Within r2SCAN+rVV10, BaTeF6 in P21/c is found to have a net magnetic moment of 0.00 μB/formula unit.
cubic perovskite RbBeH3 was studied in r2SCAN, where its magnetic moment per formula unit equals 0.00 μB.
Within r2SCAN+U+rVV10, FeCl2 in Pnnm is found to have a net moment of 0.00 μB per formula unit.
LiTlBaMgCrO4(AsO4)(PO4) in P-3 was studied in r2SCAN, where its magnetic moment equals 0.00 μB per formula unit.
Within r2SCAN, AuCu3-type YIn3 is found to have a magnetic moment of 0.00 μB/formula unit.
Within RPBE, the La-Mn-Zn compound LaMnZn2 in P4/mmm (remark: another spin order may be lower) is found to have a total spin moment per formula unit of 3.29 μB.
Within r2SCAN, CdZnSb4 (cadmium zinc antimonide) in P41 is found to have a magnetic moment of 0.00 μB per formula unit.
Within r2SCAN, Rh3H8 in Pm-3m is found to have a net moment of 0.00 μB/formula unit.
CsNiI3 (cesium nickel iodide) in P63/mmc was studied in PBE, where its total magnetic moment per formula unit equals 0.00 μB.
Within r2SCAN+rVV10, Ba3NiAu in C2/m is found to have a net moment of 0.00 μB/formula unit.
Within r2SCAN, the Mo-Co-Pt compound MoCoPt6 in P4/mmm (remark: not the ground state) is found to have a total magnetic moment of 0.00 μB/formula unit.
Mg3Sc4Rh in P4/mmm was studied in HSE06 (remark: doubtful), where its net moment equals 0.16 μB/formula unit.